Q: What does DSH give for Mo substituting for Mg in Mg2C3 (Pnnm) (1 in 16)?
A: The computed largest gap near EF is 1.908 eV and the computed highest occupied to lowest unoccupied eigenvalue gap is 1.908 eV.

Q: What does DFT (r2SCAN) give for Cu₂GaMn (110) (Fm3̄m) (4.1 Å slab)?
A: The magnetization M is 1.10 Bohr magnetons per atom.

Q: What does DFT (r2SCAN) give for Ti3Ga on SiGe(110)?
A: The interfacial energy per unit area (γ_int) is 0.18 J m⁻².

Q: What does rVV10 give for a sheet of RhGaSe3 (P21/m) (3 layers) (remark: doubtful: differences from other cells or methods may come from unequal k-meshes, smearings or other settings)?
A: The cleavage energy Ecl is 0.41 J m⁻².

Task: estimate the DFT (r2SCAN) result for Cu₂F₉Rb₃Tl (P3̄m1).
Answer: computed bandgap 0.00 eV

Q: What does DFT (r2SCAN) give for Ta5Mo4 (I4/mmm)?
A: The computed Eg^SOC is 0.00 eV.

Q: What does hybrid DFT (HSE06) give for an interstitial H atom in Cu₂HgIn₂S₅ (Cm)?
A: The (1+/0) charge transition level above the VBM is 0.74 eV and the (1+/0) charge transition level below the CBM is 0.00 eV.

Task: estimate the DFT (r2SCAN) result for Sr2LaCu4O8 (Cmmm).
Answer: average QTAIM charge of Sr 1.63 e, average QTAIM charge of La 2.09 e, average QTAIM charge of Cu 1.11 e and average QTAIM charge of O -1.22 e

Q: What does DFT (r2SCAN) give for CdCu₄S₈Sn₂Zn (P4̄2m)?
A: The square root of the per-axis mean-square displacement (MSD) of Cu at 298 K is 0.130 angstrom, the square root of the per-axis mean-square displacement (MSD) of Cd at 298 K is 0.120 angstrom, the square root of the per-axis mean-square displacement (MSD) of Zn at 298 K is 0.110 angstrom, the square root of the per-axis mean-square displacement (MSD) of Sn at 298 K is 0.094 angstrom and the square root of the per-axis mean-square displacement (MSD) of S at 298 K is 0.099 angstrom.

Q: What does r²SCAN+rVV10 give for a-Sb₂₅As₅Te₄₅S₂₅ (remark: a learned potential made the glass; this method failed its lab check; its conductivities tend to be low)?
A: The thermal conductivity at 100 K from Allen-Feldman theory is 0.142 W/m-K, the thermal conductivity at 150 K from Allen-Feldman theory is 0.148 W/m-K, the thermal conductivity at 200 K from Allen-Feldman theory is 0.151 W/m-K, the thermal conductivity at 250 K from Allen-Feldman theory is 0.152 W/m-K, the thermal conductivity at 400 K from Allen-Feldman theory is 0.153 W/m-K and the thermal conductivity at 500 K from Allen-Feldman theory is 0.154 W/m-K.

Task: estimate the r²SCAN with HSE06 band edges result for O vacancy in Ba2MgC6O6N6 (R-3) (in equilibrium with the phases into which the crystal would decompose) (remark: further charges may be stable).
Answer: defect formation energy ΔHD,q (q = +2, EF = EV) -0.65 eV, defect formation energy ΔHD,q (q = +1, EF = EV) 0.06 eV, defect formation energy ΔHD,q (q = 0, EF = EV) 2.35 eV, defect formation energy ΔHD,q (q = -1, EF = EV) 7.51 eV and defect formation energy ΔHD,q (q = -2, EF = EV) 13.47 eV

Q: What does r²SCAN+rVV10 give for C₁₅H₁₉CoO (P1̄)?
A: The computed bandgap is 2.87 eV.

Q: What does hybrid DFT (HSE06) give for AsBi₂Y₃ (P3̄m1)?
A: The c33 is 106.8 GPa, the c44 is 54.13 GPa, the Poisson's ratio (Hill) is 0.240, the longitudinal acoustic velocity (polycrystalline average) is 4.052 km/s, the polycrystalline transverse sound velocity is 2.371 km/s and the elastic Debye temperature θD is 255.1 K.

Q: What does HSE06+SOC give for Cd₂HgSeTe₂ (Cmc2₁)?
A: The ratio of electrical conductivity to relaxation time at 600 K without doping is 0.0016 ×10¹⁸ per Ω m s and the ratio of electrical conductivity to relaxation time at 900 K without doping is 0.037 ×10¹⁸ per Ω m s.

Task: estimate the DFT (r2SCAN) result for PbFCl-type BrEuF (P4/nmm).
Answer: principal EFG component Vzz at the Eu site 5.15 ×10²¹ V/m², EFG asymmetry parameter η at the Eu site 0.00, magnitude of the Eu quadrupole coupling constant 112 MHz, maximum europium nuclear quadrupole resonance (NQR) frequency 33.7 MHz, principal EFG component Vzz at the Br site -2.81 ×10²¹ V/m² and EFG asymmetry parameter η at the Br site 0.00

Q: What does DFT (r2SCAN) give for Tl6TeO6 (R-3)?
A: The bulk modulus K is 33 GPa.

Q: What does DFT (r2SCAN) give for Ni3Cu4Zn (C2/m) (remark: metallic, and in good metals electrons carry most of the heat)?
A: The B/G ratio is 2.66, the compressional wave velocity is 5.41 km/s, the shear wave velocity is 2.71 km/s, the average speed of sound is 3.04 km/s, the Debye temperature (ΘD) is 404 K and the glass limit of κ_lat is 1.2 W/m-K.

Task: estimate the r²SCAN+rVV10 result for AlCuGa₄Te₈ (101) (P4̄2m) (top layer 2 Te, then 2 Ga).
Answer: azimuthally averaged tensile surface stress 0.1 N/m

Q: What does MACE-MPA-0 (machine-learned potential) give for HgTe₅Zn₄ (R3m)?
A: The volume is 31.2 Å³ per atom.

Task: estimate the DFT (r2SCAN) result for GePbSi₂Sn₄ (Cm) (+3% biaxial (001) strain at constant perpendicular cell length).
Answer: lowest zone-center optical phonon frequency (negative if imaginary) 30.23 cm^-1

Task: estimate the DFT (r2SCAN) result for BiPd₃ (Pmmn) (cell parameters taken from Pd₃Sn).
Answer: lowest zone-center optical phonon frequency (negative if imaginary) 66.85 cm^-1

Q: What does r²SCAN+rVV10 shifted to the HSE06 gap give for Cl₆Fr₂InY (Fm3̄m)?
A: The photon energy hν at the 10 per micron onset of direct absorption is 4.37 eV, the 589 nm absorption coefficient due to k-conserving transitions is 0.00 per μm and the limiting efficiency of a 0.5-micrometre-thick solar cell based on the direct absorption spectrum is 0.0 %.

Q: What does r²SCAN+rVV10 give for 151Eu Mössbauer spectroscopy of EuI₄La (C2/c)?
A: The δ(Eu) relative to EuF₃ is -14.5 mm/s, the quadrupole coupling eQV_zz at the Eu site is -4.98 mm/s, the principal EFG component Vzz at the Eu site is -3.96 ×10²¹ V/m² and the EFG asymmetry parameter η at the Eu site is 0.51.

Q: What does r²SCAN+rVV10 give for Cl₈CsK₂Ru (P2/m)?
A: The density of states at the Fermi level is 0.16 per eV per atom.